## UO (uranium oxide) (P6_3/mmc, no. 194)
DFT (r2SCAN) results
net magnetic moment: 0.00 μB per formula unit